Within PET-MAD-S 1.6 (machine-learned potential), Hf2WAg [No. 123] (remark: without LO-TO splitting) is found to have a maximum zone-center phonon frequency (no LO-TO splitting) of 173 cm^-1.

SrCaMg4Si2Sn2 [No. 38] was studied in GGA-PBEsol (remark: without LO-TO splitting), where its maximum zone-center phonon frequency (no LO-TO splitting) equals 318 cm^-1.

Within LDA, CaLuS2 [P4/mmm] (remark: without LO-TO splitting) is found to have a maximum zone-center phonon frequency (no LO-TO splitting) of 350 cm^-1.

La3ZnO6 [Cmc21] was studied in r²SCAN (remark: has imaginary modes; without LO-TO splitting), where its maximum zone-center phonon frequency (no LO-TO splitting) equals 551 cm^-1.

RbHgF [No. 129] was studied in r²SCAN (remark: without LO-TO splitting), where its maximum zone-center phonon frequency (no LO-TO splitting) equals 182 cm^-1.

CuPdTeO6 [No. 15] was studied in r²SCAN (remark: without LO-TO splitting), where its maximum zone-center phonon frequency (no LO-TO splitting) equals 671 cm^-1.

Within HISS, Mg5S4Te [No. 119] (remark: without LO-TO splitting) is found to have a maximum zone-center phonon frequency (no LO-TO splitting) of 399 cm^-1.

CaO2 [No. 63] was studied in LDA+SOC (remark: without LO-TO splitting), where its maximum zone-center phonon frequency (no LO-TO splitting) equals 920 cm^-1.